Computed values

DFT-HSE06 predicts that La$_2$O$_6$S in C2/c has a conventional cell volume of 495.4 Å³ and a number of formula units Z of 4.

DFT-PBEsol predicts that CsAcTeSe in R3m has a conventional cell volume (hexagonal axes, 12 atoms) of 489.5 Å³ and a volume per atom of 40.79 Å³.

DFT-r2SCAN gives Mn$_7$C$_3$ in Pnma a conventional cell volume of 409.2 Å³ and a number of atoms in the cell of 40.

DFT-r2SCAN gives Al$_3$GaN$_4$ in P3m1 a conventional cell volume of 85.20 Å³ and a number of formula units Z of 1.

DFT-r2SCAN predicts that Mo$_2$BaK$_2$O$_8$ in R$\bar{3}$m has a conventional cell volume (hexagonal axes, 39 atoms) of 667.7 Å³.

r²SCAN+rVV10 predicts that InNaP$_2$S$_6$ in R3 has a conventional cell volume (hexagonal axes, 30 atoms) of 664.2 Å³.

DFT-r2SCAN predicts that MgHg5S2Te4 in P3m1 has a conventional cell volume of 382.8 Å³ and a number of formula units Z of 1.

r²SCAN+rVV10 predicts that BiSeI in Pnma has a conventional cell volume (12 atoms) of 396.4 Å³.